Task: estimate the SCAN result for CsYZnSe3 [Cmcm].
Answer: volume of the conventional unit cell (Z = 4) 727.2 Å³

Task: estimate the PET-OMat-S (machine-learned potential) result for Ba2CdBi2 [Cmc21].
Answer: unit-cell volume (20 atoms) 826.9 Å³ and volume per atom 41.35 Å³